CrP4O12 in C2/c, No. 15 was studied in r2SCAN+U, where its opposite-spin valence band edge below the VBM equals 0.26 eV and its opposite-spin conduction band edge above the CBM equals 2.91 eV. Am2Zr7O16 in R-3, No. 148 was studied in r2SCAN, where its opposite-spin valence band edge below the VBM equals 4.28 eV and its opposite-spin conduction band edge above the CBM equals 0.22 eV. SrCoRuO5 in C2/c, No. 15 was studied in r2SCAN+U, where its opposite-spin valence band edge below the VBM equals 0.73 eV and its opposite-spin conduction band edge above the CBM equals 0.38 eV. Within r2SCAN+U, Li4FeSi2O7 in Cc, No. 9 is found to have an opposite-spin valence band edge below the VBM of 1.50 eV and an opposite-spin conduction band edge above the CBM of 0.09 eV. Within r2SCAN+U, NaCaNpCl6 in P-31c, No. 163 is found to have an opposite-spin valence band edge below the VBM of 2.00 eV and an opposite-spin conduction band edge above the CBM of 0.84 eV. Within r2SCAN+U, KCeCr2O8 in P-3m1, No. 164 is found to have an opposite-spin valence band edge below the VBM of 2.79 eV and an opposite-spin conduction band edge above the CBM of 0.03 eV. Al2VO5 in Cmcm was studied in r2SCAN+U, where its opposite-spin valence band edge below the VBM equals 1.56 eV and its opposite-spin conduction band edge above the CBM equals 0.86 eV. Within r2SCAN+U, Pr2NiCoO6 in R-3, No. 148 is found to have an opposite-spin valence band edge below the VBM of 0.72 eV and an opposite-spin conduction band edge above the CBM of 0.89 eV. Within r2SCAN+U, TlPuVO6 in C2 is found to have an opposite-spin valence band edge below the VBM of 0.01 eV and an opposite-spin conduction band edge above the CBM of 0.38 eV. Within r2SCAN+U+rVV10, BaCu2MnBr8 in C2/m, No. 12 is found to have an opposite-spin valence band edge below the VBM of 0.10 eV and an opposite-spin conduction band edge above the CBM of 3.50 eV. Within r2SCAN+U, SrYCr2O8 in F222, No. 22 is found to have an opposite-spin valence band edge below the VBM of 2.14 eV and an opposite-spin conduction band edge above the CBM of 0.17 eV. Within r2SCAN+U, MgV5O12 in P1, No. 1 is found to have an opposite-spin valence band edge below the VBM of 1.69 eV and an opposite-spin conduction band edge above the CBM of 0.27 eV. LiMnInF6 in P42nm, No. 102 was studied in r2SCAN+U, where its opposite-spin valence band edge below the VBM equals 2.94 eV and its opposite-spin conduction band edge above the CBM equals 0.31 eV. C22H28CuN2O10 in P-1 was studied in r2SCAN+rVV10, where its opposite-spin valence band edge below the VBM equals 0.08 eV and its opposite-spin conduction band edge above the CBM equals 0.63 eV. CmF3 in P63/mmc, No. 194 was studied in r2SCAN, where its opposite-spin valence band edge below the VBM equals 1.89 eV and its opposite-spin conduction band edge above the CBM equals 1.26 eV.